DFT results

We ran r2SCAN+U on CuCr(PO₄)₂ (space group P2₁/m) (calculated at 300 K) and found that its 100 × F_cubic/F_harmonic at classical thermal displacements is 14, its % of heat-carrying phonon scattering from 4ph processes is 7 and its coherence contribution to lattice thermal conductivity in percent is 3.

When La15GdO24 (space group C2) (at 300 K) is calculated with r²SCAN, the 100 × F_cubic/F_harmonic at classical thermal displacements is 15, the % of heat-carrying phonon scattering from 4ph processes is 3 and the coherence contribution to lattice thermal conductivity in percent is 10.

When ordered Ge₀.₅Si₀.₅S₂ (space group I4̄) (calculated at 300 K) is calculated with r²SCAN, the 100 × F_cubic/F_harmonic at classical thermal displacements is 16, the % of heat-carrying phonon scattering from 4ph processes is 10 and the coherence contribution to lattice thermal conductivity in percent is 1.

We ran r2SCAN+U on SrLaCrO₄ (space group I4mm) (calculated at 600 K) and found that its 100 × F_cubic/F_harmonic at classical thermal displacements is 18, its % of heat-carrying phonon scattering from 4ph processes is 17 and its coherence contribution to lattice thermal conductivity in percent is 17.

We ran r²SCAN on actinium oxychloride (space group P4/nmm) (calculated at 600 K) and found that its 100 × F_cubic/F_harmonic at classical thermal displacements is 20, its % of heat-carrying phonon scattering from 4ph processes is 15 and its coherence contribution to lattice thermal conductivity in percent is 6.

When YSc₃S₆ (space group P2₁/m) (calculated at 600 K) is calculated with r²SCAN, the 100 × F_cubic/F_harmonic at classical thermal displacements is 23, the % of heat-carrying phonon scattering from 4ph processes is 11 and the coherence contribution to lattice thermal conductivity in percent is 27.

We ran r²SCAN on alpha-quartz GeO2 (space group P3121) (at 300 K) and found that its 100 × F_cubic/F_harmonic at classical thermal displacements is 15, its % of heat-carrying phonon scattering from 4ph processes is 22 and its coherence contribution to lattice thermal conductivity in percent is 3.

When Mg₂NiO₄ (space group Imma) (calculated at 300 K) is calculated with r2SCAN+U, the 100 × F_cubic/F_harmonic at classical thermal displacements is 14, the % of heat-carrying phonon scattering from 4ph processes is 3 and the coherence contribution to lattice thermal conductivity in percent is 1.